r²SCAN gives La4Cu2N [I4/mmm, no. 139] a plasma frequency of 3.10 eV, a rms Fermi velocity of 3.34 ×10⁵ m/s, a resistivity times mean free path of 19.2 ×10⁻¹⁶ Ω m², a lowest plasma frequency of 1.75 eV, a highest plasma frequency of 3.59 eV and a resistivity times mean free path along best axis of 14.8 ×10⁻¹⁶ Ω m².
r²SCAN gives Ba6Mg7H26 [Immm, no. 71] a highest phonon frequency of 1406 cm-1, a mean phonon frequency of 646 cm-1, a Debye temperature of the mean phonon frequency of 1239 K, a widest phonon gap of 14 cm-1, a zero point energy of 120.1 meV/atom and an isochoric specific heat at 298 K of 0.490 J/(g K).
r²SCAN predicts that La8Co3Zn2 [P2/m, no. 10] has a resistivity times mean free path along worst axis of 44.5 ×10⁻¹⁶ Ω m².
r2SCAN + SOC gives La2CoNi2 [Immm] an orbital moments (spins along a, La) of -0.004 μB, an orbital moments (spins along a, Co) of 0.081 μB, an orbital moments (spins along a, Ni) of 0.029 μB, an orbital moments (spins along c, La) of -0.003 μB, an orbital moments (spins along c, Co) of 0.075 μB and an orbital moments (spins along c, Ni) of 0.034 μB.
optB88-vdW gives Sr4PbSeI2 [P2/m, no. 10] a volume of 38 Å³ per atom.
r2SCAN+D4 predicts that Bi3S4 [R-3m, no. 166] has a magnetic moment of 0.0 μB per atom.
r²SCAN gives Ru-99 Moessbauer spectrometry of Ru2GaP [P4/mmm, no. 123] an isomer shift against Ru metal (Ru) of -0.59 mm/s, a quadrupole coupling (Ru) of 0.10 mm/s, a field gradient Vzz (Ru) of 1.29 ×10²¹ V/m² and a field gradient's asymmetry (Ru) of 0.00.
HSE predicts that a complex of the W vacancy and P replacing Se (VW–PSe) in 2H-WSe2 (remark: P_Se–v_W(0) can rearrange into a lower defect; P_Se–v_W can rearrange into a lower defect; another spin is within 0.1 eV) has a net spin moment (charge 0) of 1 μB.